Task: estimate the PBE+D3(BJ) result for Sc3SbSe3Te3 (space group Pm).
Answer: unit cell volume (10 atoms) 269.3 Å³

Task: estimate the r2SCAN+rVV10 result for W (space group Im-3m).
Answer: unit cell volume 31.58 Å³ and number of atoms in the cell 2

Task: estimate the PBE+D3(BJ) result for Hf<sub>2</sub>Zr<sub>2</sub>Se<sub>5</sub>Te<sub>3</sub> (space group Pm).
Answer: unit cell volume 310.9 Å³ and number of formula units Z 1

Q: What does DFT-r2SCAN give for Li<sub>17</sub>Sr<sub>2</sub> (space group P6/mmm)?
A: The unit cell volume (Z = 1) is 481.5 Å³.

Task: estimate the DFT-r2SCAN result for Zn<sub>2</sub>MoO<sub>4</sub>(SeO<sub>3</sub>) (space group P2<sub>1</sub>).
Answer: unit cell volume 306.0 Å³ and number of formula units Z 2

Q: What does DFT-r2SCAN give for Nb2Ru7Co (space group P3m1)?
A: The unit cell volume (Z = 1) is 141.2 Å³.

Task: estimate the DFT-PBEsol result for RaZn2P2 (space group P-3m1).
Answer: unit cell volume 111.2 Å³, number of atoms in the cell 5 and volume per atom 22.24 Å³

Q: What does r2SCAN+U give for NiAl<sub>3</sub>O<sub>4</sub>(OH)<sub>4</sub> (space group P-1)?
A: The unit cell volume (32 atoms) is 238.4 Å³.

Task: estimate the DFT-r2SCAN result for LaPt<sub>4</sub>Ga<sub>6</sub> (space group P-6m2).
Answer: unit cell volume (Z = 1) 190.2 Å³

Task: estimate the PET-MAD-S 1.6 (machine-learned potential) result for A15 Ta<sub>3</sub>Au.
Answer: unit cell volume (Z = 2) 141.5 Å³

Q: What does GFN1-xTB (tight binding) give for Al<sub>2</sub>PAs (space group R3m)?
A: The unit cell volume (hexagonal axes) is 257.3 Å³, the number of formula units Z is 3 and the volume per atom is 21.44 Å³.

Q: What does DFT-r2SCAN give for Y<sub>2</sub>ScAu<sub>3</sub>O<sub>6</sub> (space group C2/m)?
A: The unit cell volume is 373.1 Å³ and the number of formula units Z is 2.